Calculated properties

According to BEEF-vdW, LaV₂CoIr in Cmcm has a unit cell volume (20 atoms) of 360.2 Å³.

At the r2SCAN+U level, Sr₂NiPdO₅ in Cmc2₁ shows a unit cell volume of 478.4 Å³ and a number of atoms in the cell of 36.

At the vdW-DF level, SnWO₅ in I4mm shows a cell volume V (Z = 2) of 275.6 Å³.

According to DFT (r2SCAN), LaGe in Cmcm has a conventional cell volume (Z = 8) of 431.2 Å³.

At the SevenNet-l3i5 (machine-learned potential) level, Pb₂AlNbO₆ in Fm-3m shows a unit cell volume (Z = 4) of 500.7 Å³.

According to hybrid DFT (HSE06), Re₂AlGaSi₂ in Pmma has a unit cell volume (12 atoms) of 161.1 Å³.

At the PET-OMat-S (machine-learned potential) level, ScBi₂S₄Cl in C2/m shows a cell volume V (16 atoms) of 404.2 Å³.

According to r2SCAN+U+rVV10, CrReF₇ in C222₁ has a unit cell volume (Z = 4) of 426.6 Å³.

According to DFT (r2SCAN), MgScHfTiO6 in R3 has a volume of the conventional unit cell (hexagonal axes, Z = 3) of 337.2 Å³.

According to DFT (r2SCAN), SnGe₃SSe₃ in Pm has a conventional cell volume of 194.5 Å³, a number of formula units Z of 1 and a volume per atom of 24.31 Å³.

According to r2SCAN+D4, ZnLuNO in Pmma has a unit cell volume (Z = 2) of 106.0 Å³.

At the TPSS level, AgBC₄P₂N₂ in Cmm2 shows a unit cell volume of 463.7 Å³ and a number of formula units Z of 2.